Calculated properties

[r2SCAN+D4] CdGeTe₃ (space group R3m): M_tot per f.u. = 0.00 μ_B
[r2SCAN+rVV10] Li₂S₃Si (space group Cmc2₁): M_tot per f.u. = 0.00 μ_B
[HSEsol] As₈In₇S₃₂Sb (space group I4̄): M_tot per f.u. = 0.00 μ_B
[PBEsol] Mn2Co4In5Ga (space group I4/mmm) (remark: another spin order may be lower): M_tot per f.u. = 5.23 μ_B